Computed values

Zr6PtBi2 (space group P-62m) by the bands' velocities (r²SCAN, with PBEsol's spin-orbit correction) → Drude plasma energy at the r2SCAN level, with any correction for the spin-orbit interaction 3.13 eV
Ta4AlC3 (space group P63/mmc) by the bands' velocities (r²SCAN, with PBEsol's spin-orbit correction) → Drude plasma energy at the r2SCAN level, with any correction for the spin-orbit interaction 3.26 eV